{"compound": "Bi1 Se3 Si1", "space_group": "R-3, No. 148", "method": "r2SCAN+rVV10 shifted to the HSE06 gap", "theoretical absorption edge offset above Eg [eV]": 0.51, "threshold energy for direct absorption of 10 per micrometer [eV]": 2.44, "direct absorption coefficient at 589 nm [per μm]": 2.8, "ideal solar conversion efficiency of a 0.5 micron thick PV cell without phonon-assisted absorption [%]": 22.3}